Calculations on GaS on SnSb2Te4 with r2SCAN+rVV10 with HSE06 band edges (remark: this method failed a lab check: barrier for holes) yield a hole barrier from the lower sheet into the upper of 1.79 eV. Calculations on AgAuS3Te (space group P2_1/m, #11) with r²SCAN yield a states at the Fermi level per eV per atom of its element (Ag 4d) of 0.006, a states at the Fermi level per eV per atom of its element (Au 5d) of 0.004, a states at the Fermi level per eV per atom of its element (Te 5s) of 0.00, a states at the Fermi level per eV per atom of its element (Te 5p) of 0.023 and a states at the Fermi level per eV per atom of its element (S 3p) of 0.011. With r2SCAN+rVV10, we obtain for Ba2ZrTe2S2 (space group I4/mmm) a rms displacement along one axis at 0 K (Ba) of 0.042 Å, a rms displacement along one axis at 0 K (Zr) of 0.039 Å, a rms displacement along one axis at 0 K (Te) of 0.042 Å and a rms displacement along one axis at 0 K (S) of 0.057 Å. Calculations on Ga_Sn in F4Sn (space group I4/mmm, #139) with r2SCAN+rVV10 with HSE06 band edges (remark: further charges may be stable) yield a zero phonon line (electron capture at charge 0) of 2.83 eV, a relaxation energy (electron capture at charge 0) of 1.73 eV, a mean phonon energy (electron capture at charge 0) of 43 meV, a lower bound on the Huang Rhys factor (electron capture at charge 0) of 40.0, a classical barrier to nonradiative capture (electron capture at charge 0) of 0.18 eV and an emission peak if radiative (electron capture at charge 0) of 1.10 eV. With r2SCAN+rVV10 with HSE06 band edges, we obtain for cubic Mg3NF3(100) on top of tetragonal InGaP2(100) [zincblende (110)] a valence offset (film less substrate) of -1.46 eV and a conduction offset (film less substrate) of 2.24 eV. With r2SCAN+rVV10, we obtain for P21/c Pd7Se2(001) on R-3m Bi(0001) a work of separation of 1.53 J/m², a shortest distance across of 2.70 Å and a contact potential of 0.85 eV. Calculations on CdMgS2 (space group I-42d, #122) with r²SCAN yield an energy above hull of 16 meV/atom, a cohesive energy of 3.40 eV/atom and a density of 3.48 g/cm³. With r²SCAN, we obtain for As3Mn4 (space group C2/m, #12) a states at the Fermi level of 0.28 per eV per atom.